In4Al2NSb3As2 in Pm; r2SCAN+D4 (remark: doubtful: it includes the strain energy of another functional's geometry); energy of mixing ΔE_mix (reference states: In4Al2NSb5 and In4Al2NAs5, both in space group Pm): 0.927 meV atom⁻¹